First-principles data

Q: What does r²SCAN+rVV10 give for Fm-3m Al(100) on P42/nmc HfO2(001) (remark: this method failed a lab check: work of separation)?
A: The work of separation is 1.08 J/m².

Task: estimate the r²SCAN+rVV10 result for As₂Te₃ (001) (C2/m)/ZrGeO₄ (103) (I4₁/a).
Answer: work of separation 0.56 J/m², shortest distance across 1.82 Å and interface dipole 0.34 eV

Task: estimate the r²SCAN+rVV10 result for SrGa₄O₇ (100) (C2/c)/MoS₂ (0001) (P6₃/mmc).
Answer: work of separation 0.614 J/m², shortest distance across 2.42 Å and interface dipole 0.945 eV

Q: What does r²SCAN+rVV10 give for Ag₃PO₄ (110) (P-43n)/ZnGa₂O₄ (110) (Fd-3m)?
A: The work of separation is 1.33 J/m², the shortest distance across is 1.94 Å and the interface dipole is -1.53 eV.

Task: estimate the r²SCAN+rVV10 result for P63/mmc Sr(0001) on I4/mmm Bi2O2Se(103) (remark: this method failed a lab check: work of separation).
Answer: work of separation 1.85 J/m²

Q: What does r²SCAN+rVV10 give for Fe₃O₄ (100) (Fd-3m)/ZrSi₂ (010) (Cmcm)?
A: The work of separation is 2.06 J/m², the shortest distance across is 2.05 Å and the contact potential is -0.13 eV.

Q: What does r²SCAN+rVV10 give for KCuO₂ (110) (Cmcm)/BaPdS₂ (110) (Cmcm)?
A: The work of separation is 0.90 J/m², the shortest distance across is 2.76 Å and the interface dipole is -0.35 eV.

Q: What does r²SCAN+rVV10 give for Ca₂GeO₄ (100) (Pnma)/Zr₃N₄ (100) (Pnma)?
A: The work of separation is 1.47 J/m², the shortest distance across is 2.04 Å and the interface dipole is -2.29 eV.